compound & space group & theory & result \\
\hline
LaCo & R$\bar{3}$m, #166 & PET-OMat-S (machine-learned potential) & unit cell volume (hexagonal axes, 12 atoms) 304.4 Å³ \\
Cd$_{3}$O$_{2}$Se & P$\bar{3}$m1, #164 & LAK & conventional cell volume (6 atoms) 101.5 Å³ \\
Mo$_{2}$VN$_{3}$ & Cmc2$_{1}$, #36 & DFT (PBEsol) & volume of the unit cell (Z = 4) 224.5 Å³ \\
NbSe$_{2}$I$_{2}$ & C2/m, #12 & r²SCAN+rVV10 & conventional cell volume 605.4 Å³; number of formula units Z 4; volume per atom 30.27 Å³ \\